Computed values

C11H8Cl2CuN2O (P-1); r2SCAN+rVV10; electron density-of-states effective mass: 6.4 m_0; conduction band effective density of states Nc at 300 K: 4.1e+20 cm⁻³; CB1–CB2 separation within the CBM spin channel: 0.00 eV; energy offset to the CBM of the other spin channel: 0.19 eV; hole effective mass mh*: 9.4 m_0; hole DOS mass mdh: 6.8 m_0
tetragonal K2PdCl4F2 (I4/mmm); DFT-r2SCAN; electron density-of-states effective mass: 2.0 m_0; conduction band effective density of states Nc at 300 K: 7e+19 cm⁻³; gap to the next-higher conduction band: 0.89 eV; hole effective mass mh*: 1.4 m_0; hole DOS mass mdh: 2.8 m_0; VB effective density of states at 300 K: 1.2e+20 cm⁻³
orthorhombic Rb2CoO3 (Cmce); r2SCAN+U; electron density-of-states effective mass: 17 m_0; conduction band effective density of states Nc at 300 K: 1.8e+21 cm⁻³; CB1–CB2 separation within the CBM spin channel: 0.00 eV; hole effective mass mh*: 42 m_0; hole DOS mass mdh: 24 m_0; VB effective density of states at 300 K: 2.9e+21 cm⁻³
cubic Li6NBr3 (Fm-3m); DFT-r2SCAN; electron density-of-states effective mass: 0.36 m_0; conduction band effective density of states Nc at 300 K: 5.4e+18 cm⁻³; gap to the next-higher conduction band: 1.91 eV; hole effective mass mh*: 9.5 m_0; hole DOS mass mdh: 20 m_0; VB effective density of states at 300 K: 2.2e+21 cm⁻³
LaZnGeBr (R-3m); r2SCAN+rVV10; electron density-of-states effective mass: 1.4 m_0; conduction band effective density of states Nc at 300 K: 4.1e+19 cm⁻³; gap to the next-higher conduction band: 0.61 eV; hole effective mass mh*: 1.6 m_0; hole DOS mass mdh: 2.9 m_0; VB effective density of states at 300 K: 1.2e+20 cm⁻³
C14H18BrNO4S (P21); r2SCAN+rVV10; electron density-of-states effective mass: 13 m_0; conduction band effective density of states Nc at 300 K: 1.2e+21 cm⁻³; gap to the next-higher conduction band: 0.00 eV; hole DOS mass mdh: 24 m_0; VB effective density of states at 300 K: 3e+21 cm⁻³; VB1–VB2 splitting: 0.00 eV
triclinic C3H10N10O (P-1); r2SCAN+rVV10; electron density-of-states effective mass: 4.3 m_0; conduction band effective density of states Nc at 300 K: 2.2e+20 cm⁻³; gap to the next-higher conduction band: 0.00 eV; hole effective mass mh*: 15 m_0; hole DOS mass mdh: 7.9 m_0; VB effective density of states at 300 K: 5.5e+20 cm⁻³
orthorhombic Ho3InS6 (Pnnm); DFT-r2SCAN; electron density-of-states effective mass: 0.66 m_0; conduction band effective density of states Nc at 300 K: 1.4e+19 cm⁻³; gap to the next-higher conduction band: 0.00 eV; hole effective mass mh*: 1.2 m_0; hole DOS mass mdh: 1.3 m_0; VB effective density of states at 300 K: 3.5e+19 cm⁻³